Simulation summary

| compound | symmetry | system | theory | remark | result |
|---|---|---|---|---|---|
| AsMn2Sb | P-6m2 | double counting: fixed, bands: r2scan, kelvin: 600 | r²SCAN+DMFT at 600 K with a fixed double counting | - | spectral weight on magnetic ions normalised to the total at the poorer edge of the DMFT energy gap, assigned 0 if there is no gap or a broad band sets it 0.00 %; site-averaged persistent magnetic moment μ_Mn in DMFT 3.30 μB |
| AlLi3O5Si | Pna2_1 | - | DFT (r2SCAN) | - | constant-volume specific heat (Cv, 298 K) 1.04 kJ/(kg K) |
| As4Ba2Sr | Fdd2 | N replacing As (NAs), crystallographic site 16b, atomic coordinates (0.09, 0.33, 1.0) | hybrid DFT (HSE06) | - | charge-state transition level (1+/0) referenced to the VBM 0.33 eV; charge-state transition level (1+/0) under the CBM 0.85 eV |
| a-In10Se33Te57 | - | - | r²SCAN with HSE06's shift | a learned potential made the glass | refractive index n at λ = 1550 nm 4.377 |
| Cu2NiSn2 | P-6m2 | - | DFT (r2SCAN) | - | E_form -0.06 eV per atom |
| Ba2O6PoPu | P-1 | - | r²SCAN+U | - | E_form -2.71 eV per atom |
| hexagonal AlN(11-20) with a tetragonal MoO2(100) overlayer | - | - | r²SCAN+rVV10 | - | shortest interfacial contact distance 1.75 Å; interfacial dipole shift 1.70 eV |
| C2/c SrAl4O7(100) on R3m Sb2TeSe2(0001) | - | - | r²SCAN+rVV10 | - | ideal work of separation 0.31 J m-2; shortest interfacial contact distance 3.10 Å |
| LiSrPdF6 | C2 | - | DFT (r2SCAN) | - | saturation magnetization 0.092 T |
| RuIn3 | P42/mnm | holes | HSE06+SOC | - | thermopower S with 1e+18 carriers/cm³ at 900 K 268 μV/K; thermopower S with 1e+19 carriers/cm³ at 900 K 344 μV/K; thermopower S with 1e+20 carriers/cm³ at 900 K 273 μV/K; thermopower S with 1e+21 carriers/cm³ at 900 K 125 μV/K |
| BrC2LaO6 | C2/c | - | DFT (r2SCAN) | - | La 5d orbital occupancy per atom 1.0; occupied La 5d band centre relative to the VBM -3.87 eV; La 4f orbital occupancy per atom 0.2; occupied La 4f band centre relative to the VBM -2.41 eV; C 2p orbital occupancy per atom 1.4; occupied C 2p band centre relative to the VBM -5.73 eV |
| A15 Mo3Sn | Pm-3n | - | TM | - | near-Fermi-level density of states (DOS, window half-width ≈ 0.4 eV) 0.584 states/eV per atom |
| Al2PbS2Se2 | Cccm | - | r²SCAN+rVV10 | - | m_e* 0.61 m₀ |
| AgNi7 | P4/mmm | on the lattice of AgCu7 | EAM (force field) | without LO-TO splitting | highest Γ-point phonon frequency 264 1/cm |
| Ge2Y | Cmmm | 300 K | DFT (r2SCAN) | - | κ-weighted median phonon group velocity for transport along the least conductive direction 1.5 km s⁻¹; median phonon lifetime (heat-carrying modes, minimum-κ direction) 7.1 ps |
| Sb2Se4V | C2/m | - | r²SCAN+rVV10 | - | bulk modulus divided by modulus of rigidity 2.35; longitudinal speed of sound 2.78 km s⁻¹; v_t 1.45 km s⁻¹; average elastic wave velocity v_m 1.62 km s⁻¹; θ_Debye 163 K; κ_min 0.36 W/(m K) |
| FeRhGa2 | P4/mmm | - | DFT (r2SCAN) | - | Ga quadrupolar coupling constant C_Q (absolute value) 10.3 MHz; highest-frequency Ga NQR line 5.14 MHz |
| NbTi6Zn | P4/mmm | - | DFT (r2SCAN) | - | E_form 0.00 eV per atom |
| H4MgNa2 | I4_1/acd | - | r²SCAN shifted to the HSE06 gap | - | threshold energy for direct absorption of 1 per micrometer 4.94 eV; computed excess of the optical onset over the energy gap 0.40 eV; threshold energy for direct absorption of 10 per micrometer 5.61 eV; absorption coefficient at 589 nm from direct transitions 0.00 per μm; theoretical maximum power conversion efficiency of a 0.5 μm thick solar cell from direct absorption 0.0 % |
| AgF5Sn | C2/c | holes | HSE06+SOC | The holes are so heavy that they may hop rather than move in bands, which the calculation assumes | thermopower S with 1e+18 carriers/cm³ at 600 K 841 μV/K; thermopower S with 1e+19 carriers/cm³ at 600 K 643 μV/K; thermopower S with 1e+20 carriers/cm³ at 600 K 445 μV/K; thermopower S with 1e+21 carriers/cm³ at 600 K 246 μV/K |
| C9H8N2S | P4_3 | - | r²SCAN+rVV10 shifted to the HSE06 gap | - | long-wavelength index of refraction 1.90; high-frequency dielectric constant 3.63; n at 589 nm 1.99; optical birefringence (λ → ∞) 0.051; birefringence Δn at 589 nm 0.048; Abbe number V_d 13 |
| Al2Ge2O7 | C2/m | - | DFT (PBEsol) | doubtful | harmonic average of the effective mass of holes over crystal directions 1.822 m₀ |
| Si0.75Ge0.25/Si(110) heterostructure with an interfacial Ge or Si atom replaced by N | - | 2D concentration of 1.19×10¹⁴ atoms per cm² | DFT (r2SCAN) | another sort of site lies lower; the alloy is an ordered stand-in | dopant segregation energy (interface minus Si bulk) -0.17 eV; dopant energy at the interface relative to that in bulk Si0.75Ge0.25 0.04 eV; ΔE for impurity transfer (bulk Si → bulk Si0.75Ge0.25) -0.21 eV; change in ΔE_v and ΔE_c (Si0.75Ge0.25 − Si) -0.01 eV |
| Ba2V2O7 | P-1 | electrons | HSE06+SOC | The electrons are so heavy that they may hop rather than move in bands, which the calculation assumes | thermopower S with 1e+18 carriers/cm³ at 300 K -731 μV/K; thermopower S with 1e+19 carriers/cm³ at 300 K -532 μV/K; thermopower S with 1e+20 carriers/cm³ at 300 K -334 μV/K; thermopower S with 1e+21 carriers/cm³ at 300 K -140 μV/K |
| AgNi4Sc | F-43m | - | PET-OMat-S (machine-learned potential) | - | bulk elastic modulus 150 GPa |
| FeRuP2 | P21/m | - | DFT (r2SCAN) | - | E_form -0.52 eV per atom |
| SrCuAg | P-6m2 | - | PET-OMat-S (machine-learned potential) | - | bulk elastic modulus 41 GPa |
| ScSbTe3 | R3m | - | r²SCAN, on the structure from r²SCAN+rVV10 | - | ion-clamped dielectric constant from the r2SCAN meta-GGA 17.97 |
| Cu4Na2S3 | C2/m | Mg replacing Cu (MgCu), Wyckoff position 4i (0.48, 0, 0.62), at the chemical potential limit that most favours the defect | r²SCAN with HSE06 band edges | further charges may be stable | defect formation energy at mid-gap 1.40 eV |
| Ag24Mg7SnF48 | P-1 | - | DFT (r2SCAN) | - | E_form -1.98 eV per atom |
| Al3Cu2Pt | P-3m1 | - | EAM (force field) | - | cell volume per atom 13.8 Å³ per atom |
| a-Nb0.32Ba0.09Te0.59O2.07 | - | - | r²SCAN with HSE06's shift | a learned potential made the glass | computed optical gap E_opt from Tauc extrapolation 3.632 eV; refractive index n at λ = 633 nm 2.124 |